{"compound": "orthorhombic Tl₂AlCl₉", "space_group": "C222₁", "system": "(010) surface plane", "method": "HSE06, as a correction to r²SCAN", "E_vac − E_VBM (HSE06) [eV]": 9.30, "E_vac − EC (HSE06) [eV]": 7.20}
{"compound": "monoclinic ZnZrNb₂O₈", "space_group": "C2/c", "system": "(010) surface plane", "method": "HSE06, as a correction to r²SCAN+rVV10", "E_vac − E_VBM (HSE06) [eV]": 8.50, "HSE06 electron affinity of the most stable surface [eV]": 3.64}